Simulation summary

| formula | space group | case | functional | result |
|---|---|---|---|---|
| ZnCo4Sc5 | P4/mmm, tetragonal | - | r²SCAN | plasma energy 3.13 eV; RMS Fermi velocity 3.82 ×10⁵ m/s; electrical resistivity times electron MFP 21.3 ×10⁻¹⁶ Ω m²; minimum plasma frequency 0.98 eV; ħω_p (max) 3.77 eV; electrical resistivity times electron mean free path (ρ·λ) for transport along the best axis 15.0 ×10⁻¹⁶ Ω m² |
| Al2GaPAs2 | I-4m2, tetragonal | (001) in-plane biaxial strain of +2.4% | DD-RSH-CAM | calculated band gap Eg 1.9 eV |
| Rb2IClF6 | P1, triclinic | - | r²SCAN shifted to the HSE06 gap | photon energy at which the direct absorption coefficient reaches 1 μm⁻¹ 4.70 eV; calculated offset of the absorption onset above the band gap 0.02 eV; photon energy at which the direct absorption coefficient reaches 10 μm⁻¹ 4.74 eV; optical absorption coefficient for vertical transitions at a wavelength of 589 nm 0.00 per μm; ideal solar cell efficiency for a 0.5 μm thick absorber with direct absorption only 0.0 % |
| Pd2La2O5 | P42/m, tetragonal | La vacancy | HSE | charge-state transition level (3-/2-) referenced to the VBM 1.02 eV; charge-state transition level (3-/2-) under the CBM 1.86 eV |
| ScI3 | R-3 | interstitial I | r²SCAN+rVV10 with HSE06 band edges | ZPL of the conduction-band-to-defect transition (initial charge state 0) 1.38 eV; lattice relaxation energy for electron capture by the 0 charge state 0.45 eV; average phonon energy ⟨ħω⟩ for electron trapping at a defect of charge 0 20 meV; lower-bound Huang-Rhys factor for capture of an electron by the defect with charge 0 23.1; classical CC-diagram barrier to nonradiative electron trapping by a defect of charge 0 0.47 eV; photoluminescence peak energy for radiative recombination of a conduction-band electron with the defect in charge state 0 0.92 eV |
| ZrY3Sb5 | P63/mcm, hexagonal | - | r²SCAN+rVV10 | principal EFG component Vzz at the Y site -1.72 ×10²¹ V/m²; yttrium electric field gradient (EFG) asymmetry parameter 0.75; principal EFG component Vzz at the Zr site -7.38 ×10²¹ V/m²; zirconium electric field gradient (EFG) asymmetry parameter 0.00; modulus of the zirconium nuclear quadrupole coupling e²Qq/h 31.4 MHz; highest nuclear quadrupole resonance frequency of zirconium 9.42 MHz |
| Pd4La2P3 | I-4m2, tetragonal | - | HSE | lowest zone-center optical phonon frequency (negative if imaginary) 68.41 cm⁻¹ |
| Th2CBr3 | C2/m | (40-3) surface | r²SCAN+rVV10 | surface energy γ 0.2 J m⁻² |